Computed values

a learned potential, quasi-harmonic to first order, at constant pressure, on a structure that the potential relaxed and DFT didn't run on GdCo₄B₄ [P4₂/nmc] finished: heat capacity at constant pressure at 300 K by a learned potential = 178.2 J/(mol K)
a learned potential, quasi-harmonic to first order, at constant pressure, on a structure that the potential relaxed and DFT didn't run on LuCrC₂ [Pnma] finished: heat capacity at constant pressure at 300 K by a learned potential = 76.4 J/(mol K)
PET-OMat, quasi-harmonic to first order, at constant pressure, on a structure that the potential relaxed and DFT didn't run on Mn₃O₅ [P1̄] finished: heat capacity at constant pressure at 300 K by a learned potential = 151.2 J/(mol K)
a learned potential, quasi-harmonic to first order, at constant pressure, on a structure that the potential relaxed and DFT didn't run on MgSnF₆ [R3̄] finished: heat capacity at constant pressure at 300 K by a learned potential = 164.0 J/(mol K)
a learned potential, quasi-harmonic to first order, at constant pressure, on a structure that the potential relaxed and DFT didn't run on Li₃NiCoO₅ [C2/m] finished: heat capacity at constant pressure at 300 K by a learned potential = 180 J/(mol K)
PET-MAD, quasi-harmonic to first order, at constant pressure, on a structure that the potential relaxed and DFT didn't run on Lu2Ni3B6 [Cmmm] finished: heat capacity at constant pressure at 300 K by a learned potential = 214 J/(mol K)
PET-OMAD, quasi-harmonic to first order, at constant pressure (on a structure that the potential relaxed and DFT didn't) run on CsCaOs₄P₄ [P4/mmm] finished: heat capacity at constant pressure at 300 K by a learned potential = 225 J/(mol K)
PET-OMAD, quasi-harmonic to first order, at constant pressure, on a structure that the potential relaxed and DFT didn't run on LiCu2Zn2Al [P-3m1] finished: heat capacity at constant pressure at 300 K by a learned potential = 142.2 J/(mol K)
a learned potential, quasi-harmonic to first order, at constant pressure, on a structure that the potential relaxed and DFT didn't run on Pt₂AlNbO₈ [Imm2] finished: heat capacity at constant pressure at 300 K by a learned potential = 209 J/(mol K)
a learned potential, quasi-harmonic to first order, at constant pressure, on a structure that the potential relaxed and DFT didn't run on Li₄ZnP₂ [R3̄m] finished: heat capacity at constant pressure at 300 K by a learned potential = 154.0 J/(mol K)
a learned potential, quasi-harmonic to first order, at constant pressure, on a structure that the potential relaxed and DFT didn't run on BiPd₂O₄ [I4₁/a] finished: heat capacity at constant pressure at 300 K by a learned potential = 140.7 J/(mol K)
a learned potential, quasi-harmonic to first order, at constant pressure, on a structure that the potential relaxed and DFT didn't run on TiNb2Ge2 [P4/mbm] finished: heat capacity at constant pressure at 300 K by a learned potential = 115.5 J/(mol K)
PET-OMAD, quasi-harmonic to first order, at constant pressure (on a structure that the potential relaxed and DFT didn't) run on ScMoSi [P6̄2m] finished: heat capacity at constant pressure at 300 K by a learned potential = 67.8 J/(mol K)
a learned potential, quasi-harmonic to first order, at constant pressure, on a structure that the potential relaxed and DFT didn't run on Sr₃BAsO₃ [P6₃/mmc] finished: heat capacity at constant pressure at 300 K by a learned potential = 158.4 J/(mol K)
a learned potential, quasi-harmonic to first order, at constant pressure, on a structure that the potential relaxed and DFT didn't run on Cu₂HgCdIn₂ [Pmma] finished: heat capacity at constant pressure at 300 K by a learned potential = 151.2 J/(mol K)
PET-OMAD, quasi-harmonic to first order, at constant pressure, on a structure that the potential relaxed and DFT didn't run on WC-type TaN finished: heat capacity at constant pressure at 300 K by a learned potential = 38.8 J/(mol K) [lab value: TaN (ε, hexagonal, P-62m): heat capacity = 41 J/(mol K)]
a learned potential, quasi-harmonic to first order, at constant pressure, on a structure that the potential relaxed and DFT didn't run on Zr₃Nb₂Pb₃As [P6₃/mcm] finished: heat capacity at constant pressure at 300 K by a learned potential = 217.8 J/(mol K)
PET-OMAD, quasi-harmonic to first order, at constant pressure, on a structure that the potential relaxed and DFT didn't run on BaRh₂Si₂ [I4/mmm] finished: heat capacity at constant pressure at 300 K by a learned potential = 115.0 J/(mol K)
PET-OMAD, quasi-harmonic to first order, at constant pressure, on a structure that the potential relaxed and DFT didn't run on Pd₅H₄ [I4/m] finished: heat capacity at constant pressure at 300 K by a learned potential = 186.3 J/(mol K)
PET-OMat, quasi-harmonic to first order, at constant pressure, on a structure that the potential relaxed and DFT didn't run on LaRhSi₂B [I4mm] finished: heat capacity at constant pressure at 300 K by a learned potential = 115.5 J/(mol K)
a learned potential, quasi-harmonic to first order, at constant pressure, on a structure that the potential relaxed and DFT didn't run on LiNi₂Ga₃ [Immm] finished: heat capacity at constant pressure at 300 K by a learned potential = 142.8 J/(mol K)
a learned potential, quasi-harmonic to first order, at constant pressure, on a structure that the potential relaxed and DFT didn't run on Ti₃W₂Ga₃H [P6₃/mcm] finished: heat capacity at constant pressure at 300 K by a learned potential = 206.1 J/(mol K)
PET-OMat, quasi-harmonic to first order, at constant pressure (on a structure that the potential relaxed and DFT didn't) run on GdPd₆Pt₂Bi [Amm2] finished: heat capacity at constant pressure at 300 K by a learned potential = 250 J/(mol K)
a learned potential, quasi-harmonic to first order, at constant pressure, on a structure that the potential relaxed and DFT didn't run on Pd₂Cu₃Zn₄In [R3̄m] finished: heat capacity at constant pressure at 300 K by a learned potential = 248 J/(mol K)